DFT results

## Pb₅MgSSe₅ [P2/m], (001)-plane biaxial strain: +3%
PET-OMat-S (machine-learned potential) results
remark: without LO-TO splitting
ω_max(Γ): 189 1/cm

## Co₂AgRb₃Cl₈ [P3̄m1]
DFT-HSE06 results
maximum magnitude of the atomic-sphere moment μ(Co): 2.57 μ_B

## Ti₂Ba₃O₇ [Fmm2], Al at the Ti position
DFT-HSE06 results
charge-state transition level (1-/0) referenced to the VBM: 0.80 eV
charge-state transition level (1-/0) under the CBM: 3.07 eV

## Cr2VBO6 [Pna21]
DFT-HSE06 results
calculated VBM–CBM gap: 3.1 eV

## Ti6InSn [Pmm2]
DFT-r2SCAN results
unit-cell edge length a: 4.779 Å
b-axis lattice constant: 5.706 Å
c-axis length: 5.268 Å
ρ: 6.019 g/cm³
average distance from each atom to its closest neighbor: 2.838 Å

## La₃CaSi₈ [P4̄m2]
DFT-r2SCAN results
plasma frequency: 4.01 eV
square root of the mean-square Fermi velocity: 5.84 ×10⁵ m/s
ρ_0λ product: 19.7 ×10⁻¹⁶ Ω m²
ω_p,min: 3.07 eV
largest principal plasma frequency: 4.40 eV
ρ_0λ along the best axis: 17.1 ×10⁻¹⁶ Ω m²

## hexagonal Zr(101̄0)/TiSi₂(010) (Cmcm)
r²SCAN+rVV10 results
separation work: 4.58 J/m^2
shortest distance across the interface: 2.67 Å
work function of the film minus that of the substrate: -1.43 eV

## InZnPS [R3m], hole transport
HSE06+SOC results
maximum S²σ/τ at 300 K for abs(S) ≥ 100 μV/K: 9.0 ×10¹⁰ W/(m K² s)

## epsilon-molybdic anhydride, calculated at 300 K
r²SCAN+rVV10 results
κ_lat (a axis): 10 W/mK
lattice thermal conductivity along the b axis: 14 W/mK
κ_L along c: 3.1 W/mK

## spinel Y₂CaS₄, calculated at 300 K
r²SCAN+rVV10 results
cubic-to-harmonic force ratio in percent at classical thermal displacements: 19
4ph percentage of the scattering rate of heat-carrying modes: 7
percentage of lattice thermal conductivity from wave-like tunnelling: 6

## ZnRh₂Ba₂ [R3̄m]
r²SCAN+SOC results
remark: doubtful: it includes the strain energy of another functional's geometry
formation enthalpy: -0.3 eV atom⁻¹

## BiCu₂Tl [Pmmn]
HSEsol results
lowest zone-center optical phonon frequency (negative if imaginary): 34.70 1/cm

## Sc2Fe3Rh [P63/mmc]
DFT-r2SCAN results
optical reflectivity R at 450 nm: 51 %
optical reflectivity R at 550 nm: 50 %
optical reflectivity R at 633 nm: 59 %
optical reflectivity R at 650 nm: 60 %

## ZnPdRhHf [F4̄3m]
DFT-r2SCAN results
optical absorption per unit volume of a small spherical particle in water between 400 and 700 nm: 17 μm²/μm³
optical absorption per unit volume of a small spherical particle in water between 700 and 1350 nm: 7.3 μm²/μm³

## non-crystalline B₀.₆₉Ca₀.₂₁Si₀.₁O₁.₄₅
r²SCAN+rVV10 results
remark: a learned potential made the glass
longitudinal acoustic (LA) sound velocity v_LA: 5.31 km/s
shear wave velocity: 2.92 km/s

## Sn₂AsSe [R3̄m]
r²SCAN+rVV10 results
calculated energy gap including spin-orbit interaction: 0.00 eV

## caesium monofluorophosphate [Pnma]
DFT-r2SCAN results
single-crystal elastic constant C11: 41.7 GPa
single-crystal elastic constant C12: 17.6 GPa
single-crystal elastic constant C13: 17.6 GPa
single-crystal elastic constant C22: 44.0 GPa
single-crystal elastic constant C23: 18.1 GPa
single-crystal elastic constant C33: 43.5 GPa

## C₈H₁₈N₂O₄ [P1̄]
r²SCAN+rVV10 results
calculated direct gap E_g^dir: 5.57 eV

## C₅H₁₅Cl₂NPW [P1̄]
r²SCAN+rVV10 results
single-crystal elastic constant C24: 2.3 GPa
single-crystal elastic constant C25: -2.1 GPa
single-crystal elastic constant C26: -2.2 GPa
single-crystal elastic constant C34: -2.9 GPa
single-crystal elastic constant C35: -1.0 GPa
single-crystal elastic constant C36: 1.1 GPa

## MgZn2P2 [P-3m1]
DFT-r2SCAN results
298 K rms displacement ⟨u_c²⟩^(1/2) of magnesium atoms: 0.113 Å
u_rms of Mg perpendicular to c at 298 K: 0.122 Å
298 K rms displacement ⟨u_c²⟩^(1/2) of zinc atoms: 0.114 Å
u_rms of Zn perpendicular to c at 298 K: 0.097 Å
298 K rms displacement ⟨u_c²⟩^(1/2) of phosphorus atoms: 0.091 Å
u_rms of P perpendicular to c at 298 K: 0.087 Å

## In4AlPAs4 [I-4m2]
r²SCAN+D3(BJ)-ATM results
formation enthalpy: -0.4 eV atom⁻¹

## SbTeSe₄ [P2/m]
DFT-r2SCAN results
smallest principal value of the plasma frequency tensor: 2.59 eV
maximum directional plasma frequency ω_p,max: 3.00 eV
ħω_p,a: 2.83 eV
plasma frequency along the b axis: 2.59 eV
plasma frequency ω_p along c: 2.99 eV
Fermi velocity (RMS average): 4.86 10⁵ m/s

## CsRbNiH6 [P3m1]
r²SCAN+rVV10 results
m_e* in the ab plane: 0.74 m_e
electron effective mass m_e* along the c direction: 1.1 m_e

## BiLi₂NaI₆ [R3]
PET-OMat-S (machine-learned potential) results
lowest zone-center optical phonon frequency (negative if imaginary): 34.39 1/cm